Within LDA, Cs<sub>2</sub>NaScF<sub>6</sub> (cesium sodium scandium fluoride) (space group Fm-3m) is found to have a unit cell volume of 633.3 Å³ and a number of formula units Z of 4. Mg<sub>2</sub>Sn<sub>3</sub>O<sub>8</sub> (magnesium tin oxide) (space group P4<sub>3</sub>32) was studied in r2SCAN, where its unit cell volume (52 atoms) equals 659.9 Å³. Ca<sub>4</sub>GaSb (calcium gallium antimonide) (space group P4/mmm) was studied in PBEsol, where its unit cell volume (6 atoms) equals 195.7 Å³ and its volume per atom equals 32.62 Å³. Cu3Ga (space group Fm-3m) was studied in HISS, where its unit cell volume (Z = 4) equals 200.1 Å³ and its volume per atom equals 12.50 Å³. Within r2SCAN, NiPd<sub>2</sub>Te<sub>2</sub> (nickel palladium telluride) (space group Ibam) is found to have a unit cell volume (Z = 4) of 373.6 Å³. Within HSE06, PbHg<sub>4</sub>Se<sub>5</sub> (lead mercury selenide) (space group Imm2) is found to have a unit cell volume of 627.4 Å³ and a number of formula units Z of 2. Ac2MnSnS6 (space group P21/c) was studied in r2SCAN, where its unit cell volume equals 475.6 Å³ and its number of atoms in the cell equals 20. Within r2SCAN, RuCoSi<sub>4</sub> (ruthenium cobalt silicide) (space group R-3m) is found to have a unit cell volume (hexagonal axes, 36 atoms) of 491.5 Å³. Within PBEsol, Tl<sub>2</sub>SnPbBr<sub>6</sub> (thallium tin lead bromide) (space group R3) is found to have a unit cell volume (hexagonal axes) of 1104 Å³ and a number of atoms in the cell of 30. niobium (Nb) (space group Pm-3n) was studied in GFN1-xTB (tight binding), where its unit cell volume equals 160.6 Å³, its number of atoms in the cell equals 8 and its volume per atom equals 20.07 Å³. Sr2ScAuO6 (space group Fm-3m) was studied in MACE-MPA-0 (machine-learned potential), where its unit cell volume (40 atoms) equals 536.9 Å³ and its volume per atom equals 13.42 Å³. Within LDA, the In-Bi compound In<sub>5</sub>Bi<sub>3</sub> (space group I4/mcm) is found to have a unit cell volume (Z = 4) of 862.7 Å³. Within rVV10, B2 TiNi (space group Pm-3m) is found to have a unit cell volume of 27.52 Å³ and a number of formula units Z of 1. Within r2SCAN+SOC, the Ba-Mg-Au compound Ba<sub>2</sub>MgAu (space group Amm2) is found to have a unit cell volume of 305.4 Å³, a number of atoms in the cell of 8 and a volume per atom of 38.18 Å³. Within r2SCAN+rVV10, Cu<sub>4</sub>IBr<sub>2</sub>Cl (space group Pm) is found to have a unit cell volume (8 atoms) of 179.3 Å³ and a volume per atom of 22.41 Å³. Within r2SCAN, InAg<sub>3</sub>O<sub>2</sub> (indium silver oxide) (space group Pmma) is found to have a unit cell volume (Z = 2) of 218.0 Å³.